Calculations on Fe3O4 (Cmcm) (at a pressure of 15 GPa) with vdW-DF (remark: not the ground state) yield a DOS within ~0.4 eV of EF of 1.042 states/eV per atom, a spin polarization near EF of -37.28 % and a highest spin moment of any atom of 3.722 μB. As measured, Fe3O4 (Fd-3m) at ambient pressure has an ordered moment of 3.6 μB (single crystal, for Fe, 298 K, B (octahedral) site, possibly 1.2% Ti, room temperature uncertain).
Calculations on ordered Ti2MnRh2AuAl1.5Ga0.5 (Fmm2) with r2SCAN+rVV10 yield a DOS within ~0.4 eV of EF of 0.367 states/eV per atom and a Ti2MnRh2AuGa2–Ti2MnRh2AuAl2 mixing energy (P-4m2 endmembers as reference) of -0.440 meV per atom.
With r2SCAN meta-GGA, we obtain for Ti6PdSn (P3) (remark: doubtful: the average over energy may be far from the value at the Fermi level itself, and can even change the other way) a DOS within ~0.4 eV of EF of 1.082 states/eV per atom.
With DFT-LDA, we obtain for C2CuN2Se2 (P21/c) (fixed C2HgN2Se2 cell) a DOS within ~0.4 eV of EF of 0.432 states/eV per atom, a spin polarization near EF of -16.72 % and a highest spin moment of any atom of 0.240 μB.
With TM, we obtain for In substituting for Ti (15-fold site) in Ti5Si3 (P63/mcm) (1 in 20) a DOS within ~0.4 eV of EF of 0.711 states/eV per atom.
Calculations on Zr10Ga3Bi3 (P-62m) with HSE03 yield a DOS within ~0.4 eV of EF of 0.503 states/eV per atom.
With r2SCAN meta-GGA, we obtain for a Mn_Ti× center in Ti2MnFe (Fm-3m) (supercell of 32 atoms) (remark: doubtful) a DOS within ~0.4 eV of EF of 0.828 states/eV per atom, a spin polarization near EF of -45.89 %, a net μ_spin per cell of 14.03 μB and a highest spin moment of any atom of 3.428 μB.
Calculations on Y4CuSeS2 (P2/m) with BEEF-vdW yield a DOS within ~0.4 eV of EF of 0.541 states/eV per atom.
Calculations on Zr substituting for Y in YPdGe2 (P21/m) (1 in 8) with HSE06 hybrid DFT yield a DOS within ~0.4 eV of EF of 0.270 states/eV per atom.
Calculations on Zr8CuAgGa2 (P422) with optB88-vdW yield a DOS within ~0.4 eV of EF of 1.146 states/eV per atom.
With vdW-DF-C09, we obtain for Sc2SiBr2 (C2/m) a DOS within ~0.4 eV of EF of 0.256 states/eV per atom.
Calculations on a P_Ge center (site 4 of 6) in Ge3C4 (Cm) (1 out of 18) with DFT (PBEsol) yield a DOS within ~0.4 eV of EF of 0.170 states/eV per atom.
With DFT-LDA, we obtain for a Nb_Ta center in Ta4Mo5 (I4/mmm) (1 out of 12) a DOS within ~0.4 eV of EF of 0.681 states/eV per atom.
Calculations on Cu3NiAl8 (Pm-3m) (fixed NiPt3Al8 cell) with DFT-LDA (remark: doubtful) yield a DOS within ~0.4 eV of EF of 0.300 states/eV per atom.
Calculations on AuIn2 (Pnma) (-3% isotropic strain within the (001) plane) with DFT-LDA yield a DOS within ~0.4 eV of EF of 0.369 states/eV per atom.
Calculations on ZrCrB (P4/nmm) with OFR2 yield a DOS within ~0.4 eV of EF of 0.610 states/eV per atom.
With HSE03, we obtain for a neutral Au interstitial in Sr2Au3Bi (Fmmm) (36-atom cell) a DOS within ~0.4 eV of EF of 0.259 states/eV per atom.
Calculations on Fe6IrPdAl8 (I4/mmm) with vdW-DF-C09 yield a DOS within ~0.4 eV of EF of 0.853 states/eV per atom, a spin polarization near EF of -48.47 % and a highest spin moment of any atom of 0.813 μB.
With HSE06 hybrid DFT, we obtain for Ti7Nb3Ga3Sb3 (P-62m) a DOS within ~0.4 eV of EF of 0.587 states/eV per atom.